Simulation summary

Within r2SCAN meta-GGA, AlInCu<sub>2</sub>Pd<sub>2</sub>Ti<sub>2</sub> in #115 is found to have an interband ε<sub>2</sub> at 3 eV of 14 and an interband ε<sub>2</sub> at 5 eV of 11.
Within r2SCAN meta-GGA, SnHfY in #129 is found to have an interband ε<sub>2</sub> at 3 eV of 9.9 and an interband ε<sub>2</sub> at 5 eV of 9.7.
InAu<sub>4</sub>Zr<sub>5</sub> in #123 was studied in r2SCAN meta-GGA, where its interband ε<sub>2</sub> at 3 eV equals 9.3 and its interband ε<sub>2</sub> at 5 eV equals 9.6.
Within r2SCAN meta-GGA, Sr2ErReO6 in Fm-3m is found to have an interband ε<sub>2</sub> at 0.5 eV of 1.1, an interband ε<sub>2</sub> at 0.75 eV of 0.25, an interband ε<sub>2</sub> at 1 eV of 0.08, an interband ε<sub>2</sub> at 1.25 eV of 0.01, an interband ε<sub>2</sub> at 1.5 eV of 0.00 and an interband ε<sub>2</sub> at 2 eV of 0.00.
Within r2SCAN meta-GGA, HfMnCo2 in Fm-3m is found to have an interband ε<sub>2</sub> at 3 eV of 21 and an interband ε<sub>2</sub> at 5 eV of 18.
Within r2SCAN meta-GGA, Mg<sub>5</sub>LaCa<sub>2</sub> in #139 is found to have an interband ε<sub>2</sub> at 3 eV of 7.0 and an interband ε<sub>2</sub> at 5 eV of 3.0.
Within r2SCAN meta-GGA, Cu<sub>2</sub>RhCa<sub>2</sub> in #71 is found to have an interband ε<sub>2</sub> at 0.5 eV of 30, an interband ε<sub>2</sub> at 0.75 eV of 28, an interband ε<sub>2</sub> at 1 eV of 25, an interband ε<sub>2</sub> at 1.25 eV of 19, an interband ε<sub>2</sub> at 1.5 eV of 17 and an interband ε<sub>2</sub> at 2 eV of 14.
TiSeS in #160 was studied in r2SCAN+rVV10, where its interband ε<sub>2</sub> at 0.5 eV equals 5.3, its interband ε<sub>2</sub> at 0.75 eV equals 9.9, its interband ε<sub>2</sub> at 1 eV equals 9.3, its interband ε<sub>2</sub> at 1.25 eV equals 10, its interband ε<sub>2</sub> at 1.5 eV equals 22 and its interband ε<sub>2</sub> at 2 eV equals 9.2.
Within r2SCAN meta-GGA, Pt<sub>2</sub>Sc<sub>5</sub>As in #140 is found to have an interband ε<sub>2</sub> at 0.5 eV of 65, an interband ε<sub>2</sub> at 0.75 eV of 50, an interband ε<sub>2</sub> at 1 eV of 36, an interband ε<sub>2</sub> at 1.25 eV of 28, an interband ε<sub>2</sub> at 1.5 eV of 21 and an interband ε<sub>2</sub> at 2 eV of 12.
Within r2SCAN meta-GGA, Mo<sub>5</sub>W<sub>3</sub> in #65 is found to have an interband ε<sub>2</sub> at 0.5 eV of 56, an interband ε<sub>2</sub> at 0.75 eV of 33, an interband ε<sub>2</sub> at 1 eV of 26, an interband ε<sub>2</sub> at 1.25 eV of 21, an interband ε<sub>2</sub> at 1.5 eV of 22 and an interband ε<sub>2</sub> at 2 eV of 26.
Within r2SCAN meta-GGA, Heusler Ru2TaGa in Fm-3m is found to have an interband ε<sub>2</sub> at 0.5 eV of 7.0, an interband ε<sub>2</sub> at 0.75 eV of 6.8, an interband ε<sub>2</sub> at 1 eV of 6.9, an interband ε<sub>2</sub> at 1.25 eV of 11, an interband ε<sub>2</sub> at 1.5 eV of 17 and an interband ε<sub>2</sub> at 2 eV of 19.
InAuBa<sub>2</sub> in #11 was studied in r2SCAN meta-GGA, where its interband ε<sub>2</sub> at 0.5 eV equals 48, its interband ε<sub>2</sub> at 0.75 eV equals 43, its interband ε<sub>2</sub> at 1 eV equals 22, its interband ε<sub>2</sub> at 1.25 eV equals 20, its interband ε<sub>2</sub> at 1.5 eV equals 16 and its interband ε<sub>2</sub> at 2 eV equals 11.
Within r2SCAN meta-GGA, Ir<sub>2</sub>Ca<sub>3</sub>Ge<sub>3</sub> in #63 is found to have an interband ε<sub>2</sub> at 0.5 eV of 67, an interband ε<sub>2</sub> at 0.75 eV of 40, an interband ε<sub>2</sub> at 1 eV of 27, an interband ε<sub>2</sub> at 1.25 eV of 17, an interband ε<sub>2</sub> at 1.5 eV of 13 and an interband ε<sub>2</sub> at 2 eV of 13.
Within r2SCAN meta-GGA, AlInPd<sub>3</sub> in #11 is found to have an interband ε<sub>2</sub> at 3 eV of 8.6 and an interband ε<sub>2</sub> at 5 eV of 5.8.
SnHg<sub>3</sub>Ba<sub>2</sub> in #8 was studied in r2SCAN meta-GGA, where its interband ε<sub>2</sub> at 3 eV equals 11 and its interband ε<sub>2</sub> at 5 eV equals 4.0.
Within r2SCAN meta-GGA, RhCa<sub>3</sub>Ge<sub>3</sub> in #63 is found to have an interband ε<sub>2</sub> at 0.5 eV of 16, an interband ε<sub>2</sub> at 0.75 eV of 15, an interband ε<sub>2</sub> at 1 eV of 16, an interband ε<sub>2</sub> at 1.25 eV of 16, an interband ε<sub>2</sub> at 1.5 eV of 17 and an interband ε<sub>2</sub> at 2 eV of 20.
Within r2SCAN meta-GGA, Zn<sub>8</sub>Au<sub>6</sub>Sc in #148 is found to have an interband ε<sub>2</sub> at 3 eV of 13 and an interband ε<sub>2</sub> at 5 eV of 4.8.
Within r2SCAN meta-GGA, NbTi<sub>2</sub>Te in #123 is found to have an interband ε<sub>2</sub> at 3 eV of 17 and an interband ε<sub>2</sub> at 5 eV of 8.9.
Within r2SCAN meta-GGA, Zn<sub>3</sub>Cu<sub>4</sub> in #139 is found to have an interband ε<sub>2</sub> at 3 eV of 9.5 and an interband ε<sub>2</sub> at 5 eV of 5.5.
Within r2SCAN meta-GGA, Pd<sub>2</sub>MgCa in #123 is found to have an interband ε<sub>2</sub> at 3 eV of 5.2 and an interband ε<sub>2</sub> at 5 eV of 4.4.
Within r2SCAN+rVV10, Au<sub>2</sub>P<sub>2</sub>S<sub>6</sub> in #12 is found to have an interband ε<sub>2</sub> at 0.5 eV of 33, an interband ε<sub>2</sub> at 0.75 eV of 19, an interband ε<sub>2</sub> at 1 eV of 3.6, an interband ε<sub>2</sub> at 1.25 eV of 2.4, an interband ε<sub>2</sub> at 1.5 eV of 2.8 and an interband ε<sub>2</sub> at 2 eV of 2.6.
Zr3Rh2In3 in P-62m was studied in r2SCAN meta-GGA, where its interband ε<sub>2</sub> at 0.5 eV equals 53, its interband ε<sub>2</sub> at 0.75 eV equals 38, its interband ε<sub>2</sub> at 1 eV equals 40, its interband ε<sub>2</sub> at 1.25 eV equals 35, its interband ε<sub>2</sub> at 1.5 eV equals 31 and its interband ε<sub>2</sub> at 2 eV equals 24.
Pt<sub>3</sub>Ir<sub>3</sub>Hf<sub>2</sub> in #47 was studied in r2SCAN meta-GGA, where its interband ε<sub>2</sub> at 0.5 eV equals 23, its interband ε<sub>2</sub> at 0.75 eV equals 23, its interband ε<sub>2</sub> at 1 eV equals 28, its interband ε<sub>2</sub> at 1.25 eV equals 26, its interband ε<sub>2</sub> at 1.5 eV equals 24 and its interband ε<sub>2</sub> at 2 eV equals 20.
Zn<sub>3</sub>Mn in #194 was studied in r2SCAN meta-GGA, where its interband ε<sub>2</sub> at 0.5 eV equals 39, its interband ε<sub>2</sub> at 0.75 eV equals 29, its interband ε<sub>2</sub> at 1 eV equals 21, its interband ε<sub>2</sub> at 1.25 eV equals 15, its interband ε<sub>2</sub> at 1.5 eV equals 13 and its interband ε<sub>2</sub> at 2 eV equals 11.